Computed values

Compound  Symmetry  System  Theory  Remark  Result  measured
Sr2Pt3ZnGe4  P-4m2  -  r²SCAN  -  ΔEf -0.8 eV/atom  -
Co1 Ge2 Y2  C2/m  -  r²SCAN  -  volume 20 Å³ per atom  -
Sc2Y2GaN5  R-3m  -  HISS  -  computed energy gap 1.8 eV  -
SrCaCu2Ge2  P-3m1  -  r²SCAN  -  Cu 3d PDOS per atom integrated over occupied states 9.7; centroid of the occupied Cu 3d PDOS (EF = 0) -2.95 eV; Ge 4s PDOS per atom integrated over occupied states 1.6; centroid of the occupied Ge 4s PDOS (EF = 0) -8.19 eV; Ge 4p PDOS per atom integrated over occupied states 3.8; centroid of the occupied Ge 4p PDOS (EF = 0) -1.86 eV  -
F5 Ir1 Rb1  C2/c  -  r2SCAN shifted to the HSE06 gap  -  RI at 589 nm (almost normal to the bc plane) 1.65; refractive index n along [010] at λ = 589 nm 1.65; refractive index at 6° from [001] at a wavelength of 589 nm 1.70  -
Al2 Pt8 Si1  C2/m  -  r²SCAN  -  real part of the dielectric function at 633 nm -3.0; optical dielectric constant (imaginary part, 633 nm) 22  -
Sc5Pt4Au  P4/mmm  -  r²SCAN  -  wavelength of the reflectance dip 440 nm; reflectance at the dip minimum 15 %  -
Mn1 O5 Se2  Pbcn  -  HSE  -  computed Eg^dir 3.72 eV  -
Li5NiO4  Pmmn  -  r2SCAN+U  -  maximum local moment m_max 1.88 μ_B; Js 0.00 T; min(E_non-FM) − EFM -3 meV per magnetic atom  -
Mg1 Pt1 Zr1  Pnma  -  r²SCAN  -  interband imaginary permittivity ε″ at 3 eV 12; interband imaginary permittivity ε″ at 5 eV 9.2  -
Ag2 Ba1 Se3 Si1 Te1  P1  -  r2SCAN+rVV10  -  C44 16.8 GPa; C55 14.7 GPa; C66 17.8 GPa; C14 -4.2 GPa; C15 7.2 GPa; C16 -7.0 GPa  -
Al2 Ca1 O7 Sb2  R32  -  r²SCAN  -  ΔEf -2.5 eV/atom  -
Al4 La1 Y5  P4/mmm  -  PET-OMat-S (machine-learned potential)  -  volume 26 Å³ per atom  -
In4 S1 Se1 Te2  R3m  under biaxial strain of +2.25% in the (0001) plane  vdW-DF3-opt1  -  volume 32 Å³ per atom  -
P1 Pd1 S1  Pbcn  -  r2SCAN+rVV10  -  shear modulus μ 32.6 GPa; Young modulus 84.7 GPa; Poisson's ratio 0.30; calculated density 5.18 g/cm3; hydrostatic bulk modulus 51.9 GPa; A^U 11  density 5.23 g/cm³ (P1 Pd1 S1 type, 298 K, X-ray density)
O6 Si1 Sr1 Te1  P312  -  r²SCAN  signs depend on the cell's orientation  optical-phonon contribution to the Pockels tensor element r22 0.29 pm/V; optical-phonon contribution to the Pockels tensor element r41 0.03 pm/V  -